DFT results

1. Rb4NaPu3O12 (space group Im-3m): hybrid DFT (HSE06) calculated Eg^dir 2.49 eV
2. V5S6 (space group P-31c), at 600 K: DFT (r2SCAN) lattice thermal conductivity 4.8 W/mK, lattice thermal conductivity κl in the absence of isotopic disorder 4.8 W/mK, lattice thermal conductivity at a grain size of 100 nm 3.5 W/mK, lattice heat diffusivity 1.9 mm²/s, isochoric volumetric heat capacity 2.45 MJ/(m³ K), anharmonic phonon linewidth as a percentage of phonon frequency (weighted by heat capacity) 1.9
3. Sr3BN3 (space group P4/mmm), C on N's site, site 2g at 0 0 0.34: hybrid DFT (HSE06) (0/1−) defect level above the top of the valence band 0.03 eV, (0/1−) defect level below the bottom of the conduction band 1.30 eV
4. K3NpO4(OH)2·2H2O (space group P21/c): DFT (r2SCAN) one-dimensional rms displacement of K atoms at 298 K 0.140 Å, one-dimensional rms displacement of Np atoms at 298 K 0.097 Å, one-dimensional rms displacement of O atoms at 298 K 0.137 Å, one-dimensional rms displacement of H atoms at 298 K 0.171 Å
5. magnesium mercury telluride (MgHgTe2) (space group Pmn21), under 4 GPa: hybrid DFT (HSE06) (remark: doubtful: two programs disagree under PBEsol) ΔV/V0 -8.216 %
6. Re2SeS3 (space group P-1): vdW-DF-cx V/N 18.8 A^3/atom
7. cobalt copper germanide (Co2CuGe2) (space group Pmma): DFT (r2SCAN) Ge 4p electron count per atom (filled states) 2.9, Ge 4p-band center vs. EF (occupied states) -4.31 eV
8. intermetallic La5InAl2 (space group I4/mcm): DFT (r2SCAN) saturation magnetisation μ_0M_s 0.018 T, spin polarization at EF -5 %
9. zirconium tantalum carbide (ZrTa2C3) (space group Immm), (011) surface plane, terminated by half a layer of Zr, with C beneath: DFT (r2SCAN) mean tensile surface stress (τ11 + τ22)/2 1.9 N/m
10. Ba3BiSb (space group P21/c): r2SCAN+rVV10 G-modulus 10.6 GPa, E 27.6 GPa, Poisson's ratio ν 0.30, D_calc 5.47 g/cm^3, bulk modulus under hydrostatic loading 20.2 GPa, elastic anisotropy index Aᵁ 3.3
11. MgRu2O6 (space group P-31m): DFT (r2SCAN) mean vibrational wavenumber of the Mg sublattice 260 cm^-1, mean vibrational wavenumber of the Ru sublattice 222 cm^-1, mean vibrational wavenumber of the O sublattice 449 cm^-1
12. C24H28B2CaN16O2 (space group P-1): r2SCAN+rVV10 bulk modulus divided by modulus of rigidity 2.23, longitudinal elastic wave velocity (vl) 3.96 km s⁻¹, sound velocity vT (shear mode) 2.10 km s⁻¹, Debye sound velocity vD 2.34 km s⁻¹, Debye temperature θD 323 K, minimum lattice thermal conductivity 0.97 W/mK
13. intermetallic WAg2Co (space group Cmcm): MACE-MPA-0 (machine-learned potential) V/N 15.5 A^3/atom
14. TlMnP3O9 (space group Pnma): r2SCAN+U energy above the convex hull 0.0 meV/atom, D_calc 3.86 g/cm^3, formation energy per atom including spin-orbit coupling -2.298 eV atom⁻¹
15. PuIBrCl (space group Imm2): r2SCAN+rVV10 electron effective mass m* 6.20 mₑ
16. C12H10Cl2CuN2O5 (space group P-1): r2SCAN+rVV10 magnetic moment on the copper atom 0.61 μ_B
17. yttrium scandium tungsten nitride (YScW2N6) (space group C2/c): DFT (r2SCAN) energy above the convex hull 35 meV/atom, atomisation energy per atom 6.43 eV atom⁻¹, D_calc 6.48 g/cm^3, formation energy per atom including spin-orbit coupling -1.142 eV atom⁻¹
18. BaZnAlGa2 (space group Imm2): r2SCAN+SOC V/N 22.1 A^3/atom
19. rubidium lithium gallium antimonide (Rb2LiGaSb2) (space group Ibam): r2SCAN+rVV10 nearest-neighbour bond length d(Ga–Sb) 2.74 Å, nearest-neighbour bond length d(Li–Sb) 2.94 Å, nearest-neighbour bond length d(Rb–Sb) 3.58 Å
20. intermetallic La4CoSn (space group C2/m): DFT-PBEsol G-modulus 18 GPa, E 46 GPa
21. ZnGa2Te2S2 (space group P1): DFT (r2SCAN) (remark: signs depend on the cell's orientation) second-harmonic generation coefficient d11 -6.30 pm/V, second-harmonic generation coefficient d16 3.59 pm/V, second-harmonic generation coefficient d31 -1.55 pm/V, second-harmonic generation coefficient d13 -0.44 pm/V
22. intermetallic Zr2NbAg (space group P4/mmm): MACE-MPA-0 (machine-learned potential) polycrystalline shear modulus in the Voigt-Reuss-Hill approximation 27.16 GPa, Young's modulus (Voigt–Reuss–Hill average) 74.95 GPa, elastic stiffness c11 146.3 GPa, elastic stiffness c12 101.4 GPa, elastic stiffness c13 84.19 GPa, elastic stiffness c33 117.8 GPa
23. rubidium chromium chloride (RbCrCl3) (space group C2/c): PBEsol+DMFT (remark: not the ground state) largest persistent d-electron local moment in the paramagnet 3.949 μ_B, maximum instantaneous local moment of a d shell 4.000 μ_B
24. intermetallic AgAu2Sn8 (space group C2/m): DFT (r2SCAN) plasma frequency ωp 5.78 eV, root mean square (RMS) electron velocity on the Fermi surface 8.81 ×10⁵ m/s, bulk resistivity × electron mean free path 13.9 ×10⁻¹⁶ Ω m², minimum plasma frequency 5.01 eV, ωp,max 6.39 eV, ρλ product along the best axis 11.9 ×10⁻¹⁶ Ω m²
25. PbMg7S6Se2 (space group P3m1): PBEsol+D3(BJ) electron effective mass m* 1.21 mₑ
26. TiNb2Te4 (space group C2/m): DFT (r2SCAN) net spin moment 0.19 Bohr magnetons per atom
27. HgCd2Te2Se (space group Cmc21): r2SCAN+rVV10 incompressibility 45 GPa
28. cesium rubidium selenide (Cs3RbSe2) (space group P-4m2), at the lattice parameters of Cs3RbTe2: DFT-PBEsol softest optical mode frequency at q = 0 (negative if unstable) 20.03 cm^-1, average high-frequency dielectric constant 3.437, directionally averaged long-wavelength refractive index 1.854
29. Nd3NbO7 (space group Pnma): DFT (r2SCAN) rms displacement of Nd along the a axis at 298 K 0.069 Å, Nd rms displacement from equilibrium along b, ⟨u_b²⟩^(1/2), at 298 K 0.068 Å, 298 K rms displacement ⟨u_c²⟩^(1/2) of neodymium atoms 0.082 Å, rms displacement of Nb along the a axis at 298 K 0.058 Å, Nb rms displacement from equilibrium along b, ⟨u_b²⟩^(1/2), at 298 K 0.059 Å, 298 K rms displacement ⟨u_c²⟩^(1/2) of niobium atoms 0.076 Å
30. lanthanum molybdenum oxide (LaMo2O6) (space group P21): r2SCAN+U paramagnetic Curie temperature θp 92 K
31. manganese tin oxide (Mn3SnO8) (space group P63mc), absolute temperature 300 K: r2SCAN+U frequency at which the normalised accumulated lattice thermal conductivity reaches 50% 74 cm^-1, frequency at which the normalised accumulated lattice thermal conductivity reaches 90% 175 cm^-1
32. hafnium titanate(10-1) surface (space group P2/c), O-terminated, with HfTiO2 beneath, from the bulk band edges: hybrid DFT (HSE06) surface electron affinity χ 2.64 eV